DFT-r2SCAN run on Ru2Ni6Si3Ge in Pm finished: unit-cell volume (12 atoms) = 140.1 Å³
DFT-r2SCAN run on Zr₆C₂O in Pnnm finished: unit cell volume (Z = 2) = 301.1 Å³, volume per atom = 16.73 Å³
DFT-r2SCAN run on BaIn2ZrSe6 in P-1 finished: unit cell volume (40 atoms) = 1237 Å³
PW91 run on NaLiTaNbO₆ in R3 finished: unit cell volume (hexagonal axes) = 349.7 Å³, number of formula units Z = 3
r2SCAN+U run on PbMn(SeO₄)₂ in R32 finished: volume of the conventional unit cell (hexagonal axes) = 488.2 Å³, number of formula units Z = 3, volume per atom = 13.56 Å³
DFT-r2SCAN run on ScIr₂O₆ in P3̄1m finished: unit cell volume = 102.0 Å³, number of atoms in the cell = 9
DFT-r2SCAN run on Bi₄FeS₇ in C2/m finished: volume of the conventional unit cell (Z = 2) = 587.5 Å³
MACE-MPA-0 (machine-learned potential) run on Sr3HfTi2O9 in P-3m1 finished: unit cell volume (Z = 1) = 193.3 Å³, volume per atom = 12.89 Å³
r2SCAN+SOC run on SrMo2Ge2C in P4/mmm finished: cell volume = 103.4 Å³, number of atoms in the cell = 6, volume per atom = 17.23 Å³
DFT-r2SCAN run on Rh₂CuAl₅ in Pm finished: unit cell volume (Z = 1) = 111.9 Å³
DFT (LDA) run on Cr2Te3 in R-3 finished: conventional cell volume (hexagonal axes, Z = 6) = 656.5 Å³, volume per atom = 21.88 Å³
DFT-r2SCAN run on B2 KI finished: cell volume (Z = 1) = 79.16 Å³, volume per atom = 39.58 Å³
DFT-r2SCAN run on Nb₅Al₂Sb in I4/mcm finished: cell volume V = 572.5 Å³, number of atoms in the cell = 32, volume per atom = 17.89 Å³
SevenNet-l3i5 (machine-learned potential) run on SrCoCu₂O₄ in P4/mmm finished: conventional cell volume = 109.2 Å³, number of formula units Z = 1
PET-OMat-S+D3(BJ) (machine-learned potential) run on BF₂ in P2₁/c finished: unit cell volume (Z = 4) = 171.5 Å³
r2SCAN+U run on NaTl3Cu4Te2O12 in C2/m finished: volume of the conventional unit cell (44 atoms) = 616.4 Å³